Calculated properties

Q: What does r²SCAN+rVV10 give for AgH₂I₃ in P-1?
A: The Ag-site V_zz is 2.40 ×10²¹ V/m² and the Ag quadrupolar asymmetry parameter η_Q is 0.37.

Q: What does rVV10 give for C6F6 in P21/c?
A: The enthalpy of formation is -0.93 eV/atom.

Q: What does HSE06 give for Ag₂In₂Se₃S in C2?
A: The calculated lowest direct bandgap is 1.17 eV.

Task: estimate the r²SCAN+rVV10 result for the Hf(0001) (P6₃/mmc)/YB₁₂(111) (Fm-3m) interface.
Answer: work of separation (WoS) 8.49 J/m², shortest nearest-neighbor distance across the interface 2.43 Å and contact potential -1.41 eV

Task: estimate the r²SCAN+rVV10 result for Sr4AuBi2Sb2 in C2/m.
Answer: width of the hyperbolic region 0.32 eV and avg. Im ε_inter for λ from 800 to 2500 nm 3.6

Task: estimate the SevenNet-0 (machine-learned potential) result for Hf4ZnAlN2 in P-6m2 (remark: without LO-TO splitting).
Answer: highest phonon wavenumber at q = 0 (without LO–TO splitting) 444 cm-1

Q: What does rSCAN give for VMnSi₂ (vanadium manganese silicide) in F-43m (remark: doubtful)?
A: The calculated energy band gap is 0.00 eV.

Task: estimate the r²SCAN+SOC result for hole transport in Ca₂ZnF₆ (calcium zinc fluoride) in P2₁/c (remark: The holes are so heavy that they may hop rather than move in bands, which the calculation assumes).
Answer: Seebeck coefficient S at room temperature and doping concentration 1e+18 cm⁻³ 831 μV/K, Seebeck coefficient S at room temperature and doping concentration 1e+19 cm⁻³ 633 μV/K, Seebeck coefficient S at room temperature and doping concentration 1e+20 cm⁻³ 434 μV/K and Seebeck coefficient S at room temperature and doping concentration 1e+21 cm⁻³ 232 μV/K

Task: estimate the r²SCAN+rVV10 shifted to the HSE06 gap result for Ni(N₂H₄)₃(NO₃)₂ in P-3c1.
Answer: refractive index in the long-wavelength limit 1.68, optical dielectric constant 2.81, n at 589 nm 1.70, Δn (long-wavelength limit) 0.147, Δn(589 nm) 0.157 and Abbe number (ν_d) 43

Q: What does r²SCAN+U give for CoPt₃O₆ (cobalt platinum oxide) in Cmmm (evaluated at temperature T = 600 K)?
A: The cubic anharmonicity of the forces at classical thermal amplitudes as a percentage of the harmonic term is 16, the percentage contribution of four-phonon processes to the scattering of heat-carrying phonons is 13 and the tunnelling contribution as a percentage of thermal conductivity is 2.

Q: What does r²SCAN+rVV10 give for 3R-NbSe₂?
A: The single-axis rms displacement u_rms (Nb, 298 K) is 0.077 Å and the single-axis rms displacement u_rms (Se, 298 K) is 0.084 Å.

Q: What does r2SCAN give for intermetallic Ca₄AuIn in P2₁/m?
A: The Re ε_r at 633 nm wavelength is -7.7 and the imaginary permittivity ε″ at 633 nm is 12.

Task: estimate the HSE06 result for a (1 1 0) slab of TiMnIrGe (titanium manganese iridium germanide) in F-43m (8.4 Å slab).
Answer: calculated energy band gap 0.00 eV

Q: What does HISS give for ZrSnO4 in Cmmm (at 8 GPa)?
A: The calculated energy band gap is 5.26 eV.

Q: What does r2SCAN give for HfZrC (hafnium zirconium carbide) in C2/m?
A: The Hf-site V_zz is 3.21 ×10²¹ V/m², the Hf quadrupolar asymmetry parameter η_Q is 0.92, the Hf quadrupolar coupling magnitude is 262 MHz, the maximum hafnium nuclear quadrupole resonance (NQR) frequency is 50.9 MHz, the Zr-site V_zz is 2.35 ×10²¹ V/m² and the Zr quadrupolar asymmetry parameter η_Q is 0.59.

Task: estimate the HSE06 result for bixbyite Al₂O₃ in Ia-3.
Answer: calculated energy band gap 7.32 eV
Experiment gives Al2O3 (hR10, R-3c) a band gap of 8.7 eV (ceramic, >99% purity).

Q: What does r2SCAN give for ZrNiGe (zirconium nickel germanide) in P-62m?
A: The bulk modulus B_0 is 160 GPa.

Q: What does r2SCAN give for NbCoRu in I4mm?
A: The bulk modulus B_0 is 219 GPa.

Q: What does r2SCAN give for Cu₂NiSnO₄ (copper nickel tin oxide) in P2/m?
A: The magnetic moment is 0.25 μB per atom.

Q: What does HSE06+SOC give for hole transport in Cs₂SiSe₄ in C2/m?
A: The Seebeck coefficient S at T = 600 K and doping concentration 1e+18 cm⁻³ is 665 μV/K, the Seebeck coefficient S at T = 600 K and doping concentration 1e+19 cm⁻³ is 466 μV/K, the Seebeck coefficient S at T = 600 K and doping concentration 1e+20 cm⁻³ is 268 μV/K and the Seebeck coefficient S at T = 600 K and doping concentration 1e+21 cm⁻³ is 75 μV/K.

Q: What does r2SCAN give for intermetallic ScCo₅Zn₇ in Imm2?
A: The NN Co–Co separation is 2.39 Å, the Co–Zn nearest-neighbor distance is 2.45 Å, the NN Zn–Zn separation is 2.55 Å and the Sc–Zn nearest-neighbor distance is 2.77 Å.

Q: What does r²SCAN+rVV10 give for La₄GaBiO (lanthanum gallium bismuth oxide) in Cmcm?
A: The DOS at the Fermi level (SOC included) is 0.64 per eV per atom.

Task: estimate the r2SCAN result for BaAuZn₂Ge (barium gold zinc germanide) in I4mm.
Answer: resistivity ρ at 300 K 23.0 uOhm cm

Task: estimate the r²SCAN with HSE06 band edges result for N on Se's site in PdSe in P42/mbc (site 8g at 0.4 0.9 0.25, in the growth that favours it most).
Answer: defect formation energy E^f for a mid-gap Fermi level 3.70 eV